Calculated properties

With HSE06, we obtain for GaNaS$_{2}$ [I$\bar{4}$2d, No. 122] (lattice parameters set to AgGaS$_{2}$ values) a mean electron mass of 0.32 m_e.